Calculated properties

tetragonal Cu2S (100) covered by orthorhombic KNbO3 (010) by r2SCAN+rVV10 => work of separation per unit area 0.79 J m⁻², shortest interatomic distance across the interface 1.93 Å, interfacial dipole -0.76 eV
GeHfO3 (R3m, rhombohedral) by DFT-r2SCAN => wavenumber of the lowest-lying optical phonon at the Brillouin zone centre (negative if imaginary) 169.6 cm⁻¹, lattice thermal conductivity at 300 K, averaged over x, y and z 10.15 W/m-K, basal-plane (⊥ c) lattice thermal conductivity at T = 300 K 11.57 W/m-K, c-axis κ_lat at 300 K 7.310 W/m-K, mean κ_lat of the monoisotopic crystal at T = 300 K 10.26 W/m-K
zirconium (R-3m, rhombohedral) by DFT-r2SCAN => ħω_p (intraband, unscreened) 4.36 eV, unscreened plasma energy (minimum over polarisation directions) 3.95 eV, energy of the lowest plasmon mode 9.41 eV, −Re(ε)/Im(ε) at a wavelength of 633 nm 0.09, percentage of solar radiation absorbed by an opaque slab 36 %, luminous transmittance of a 10 nm thick film 19 %
AgSeF6 (Fm-3m, cubic) by DFT-r2SCAN (remark: metallic, and in good metals electrons carry most of the heat) => K/G 3.89, speed of sound (longitudinal) 4.39 km/s, shear wave velocity 1.92 km/s, average speed of sound 2.17 km/s, Debye temperature (Θ_D) 248 K, minimum lattice thermal conductivity κ_min 0.67 W/m-K
Zn(HSeO3)2·2H2O (P21/c, monoclinic), CB electrons by r2SCAN with spin–orbit coupling => thermoelectric power at 900 K and a carrier density of 1e+18 cm⁻³ -754 uV/K, thermoelectric power at 900 K and a carrier density of 1e+19 cm⁻³ -556 uV/K, thermoelectric power at 900 K and a carrier density of 1e+20 cm⁻³ -358 uV/K, thermoelectric power at 900 K and a carrier density of 1e+21 cm⁻³ -162 uV/K
LaBiO4 (C2/c, monoclinic) by DFT-r2SCAN => heat of formation -2.16 eV/atom
ordered Ge0.75Si0.25O2 (Cmmm, orthorhombic) by DFT-HSE06 => volume per atom 8.9 Å³/atom
Y6Sb2Te3S (C2/m, monoclinic) by r2SCAN+rVV10 => ε_2 at 0.5 eV excluding the intraband (Drude) term 44, ε_2 at 0.75 eV excluding the intraband (Drude) term 31, ε_2 at 1 eV excluding the intraband (Drude) term 18, ε_2 at 1.25 eV excluding the intraband (Drude) term 12, ε_2 at 1.5 eV excluding the intraband (Drude) term 6.8, ε_2 at 2 eV excluding the intraband (Drude) term 5.4
Ca3SnSe4 (P4/mmm), at 300 K by r2SCAN+rVV10 => phonon frequency below which 50% of the heat is carried 84 cm⁻¹, phonon frequency below which 90% of the heat is carried 136 cm⁻¹
V2CrB2 (P4/mbm, tetragonal) by DFT-r2SCAN (remark: metallic, and in good metals electrons carry most of the heat) => K/G 1.15, speed of sound (longitudinal) 9.62 km/s, shear wave velocity 6.11 km/s, average speed of sound 6.72 km/s, Debye temperature (Θ_D) 947 K, minimum lattice thermal conductivity κ_min 2.7 W/m-K
La3Pd4Al7 (C2/m, monoclinic) by DFT-r2SCAN => ħω_p (intraband, unscreened) 2.88 eV, unscreened plasma energy (minimum over polarisation directions) 2.05 eV, energy of the lowest plasmon mode 13.66 eV, −Re(ε)/Im(ε) at a wavelength of 633 nm 0.40, percentage of solar radiation absorbed by an opaque slab 37 %, luminous transmittance of a 10 nm thick film 26 %
Ta2RuCo3Ni2 (Cmmm, orthorhombic) by vdW-DF-cx => magnetic moment 0.25 μB/atom
Cu2Al2Te3S (C2, monoclinic), N_Te, 4c lattice site at (0.25, 0.72, 0.76) in reduced coordinates by DD-RSH-CAM => (0/-1) defect level above the top of the valence band 0.06 eV, (0/-1) defect level below the bottom of the conduction band 2.41 eV
AcAlIrO6 (P312, trigonal) by r2SCAN shifted to the HSE06 gap => n_⊥c (λ = 589 nm) 2.92, RI at 589 nm (along c) 2.64
neodymium(III) arsenate (P21/c, monoclinic) by DFT-r2SCAN (remark: 4f moments left out) => magnetic moment 0.00 μB/atom
Cs2TlCaCl5 (P4/mmm, tetragonal) by r2SCAN+rVV10 => splitting of the top two valence bands 0.38 eV
MgRuGe2 (Cmcm, orthorhombic), Ru-99 Moessbauer spectrometry by DFT-r2SCAN => isomeric shift of ruthenium referred to Ru metal -0.44 mm/s, Mössbauer quadrupole coupling of ruthenium 0.67 mm/s, principal EFG component V_zz at the Ru site 8.65 ×10²¹ V/m², EFG asymmetry parameter η at the Ru site 0.20
YCuAs2 (P4/nmm, tetragonal) by DFT-r2SCAN => average imaginary part of the interband relative permittivity (800–2500 nm) 15
In2P3N7 (Cmc21) by DFT-HSE06 => calculated band gap 1.28 eV
ordered In0.625Ga0.375P (R3m, rhombohedral) by DFT-r2SCAN => volume per atom 23.7 Å³/atom
magnesia (Fm-3m, cubic), Va_O–Va_O by DFT-HSE06 => pair binding energy for E_F at the VBM (energy cost of separating the pair) -1.42 eV, pair binding energy for E_F at midgap (energy cost of separating the pair) -0.14 eV, pair binding energy for E_F at the CBM (energy cost of separating the pair) 0.11 eV, pair binding energy for neutral defects (energy cost of separating the pair) 0.11 eV
GdFe3(BO3)4 (R32) by vdW-DF-cx, Reuss's bound, as under hydrostatic pressure => bulk modulus B_0 159 GPa
Tl2MnCl4 (P21/m, monoclinic) by r2SCAN+U+rVV10 => volume per atom 28.8 Å³/atom
Ni2Sc2O7 (Fd-3m, cubic) by r2SCAN+U => dE_g/dP 10.4 meV/GPa, calculated volumetric deformation potential of the energy gap -2.42 eV, calculated derivative of the smallest direct gap with respect to ln V -2.30 eV, bulk modulus 232 GPa